First-principles data

[DFT (r2SCAN)] FeScGe in P-62m, hexagonal, NM calculation: volume = 15.0 Å³/atom
[DFT (LDA)] silver tetracyanoborate in P-43m, cubic (remark: doubtful): hole mass (harmonic mean over directions) = 5.315 m_e
[DFT (r2SCAN)] La2Pd4InAl in P-3m1: permittivity at 633 nm (ε1) = -3.8, permittivity at 633 nm (ε2) = 8.8
[DFT (r2SCAN)] Zn2Mg5La in Immm, orthorhombic: formation energy = -0.18 eV/atom
[r2SCAN+U] Na2TlNiO4 in P2/m: electrons per atom (filled shells, O 2p) = 5.0, band centre from the Fermi level (filled shells, O 2p) = -2.34 eV
[DFT (r2SCAN)] Ni9ZrMg2 in R-3m, rhombohedral: shear modulus = 76.6 GPa, Young's modulus = 199 GPa, Poisson ratio = 0.30, density = 7.33 g/cm³, hydrostatic bulk modulus = 165 GPa, universal anisotropy index = 0.23
[DFT (r2SCAN)] PtCuAsS2 in Cmc21, orthorhombic: formation energy = -0.48 eV/atom
[HSE06 with spin–orbit coupling] Cu2CdSiTe2S2 in C2: undoped Seebeck coefficient (best conducting, 900 K) = -470 μV/K, undoped Seebeck coefficient (second, 900 K) = -348 μV/K, undoped Seebeck coefficient (third, 900 K) = -657 μV/K
[hybrid DFT (HSE06)] Tl2Cu2HfS4 in C2/m: calculated band gap = 1.19 eV
[DFT (r2SCAN)] Al8Fe4Dy in I4/mmm, tetragonal: elastic constant (C11) = 282 GPa, elastic constant (C12) = 36.1 GPa, elastic constant (C13) = 42.7 GPa, elastic constant (C33) = 268 GPa, elastic constant (C44) = 71.9 GPa, elastic constant (C66) = 78.5 GPa
[DFT (r2SCAN)] SrAlO4B in Pccn, orthorhombic, (010) slab, O-terminated, with Sr, O and B beneath, from the bulk band edges: surface ionization energy = 6.10 eV
[MACE-MPA-0 (machine-learned potential)] Ni2CoFe5 in I4/mmm, tetragonal, biaxially strained by +1% in the (001) plane: volume = 11.7 Å³/atom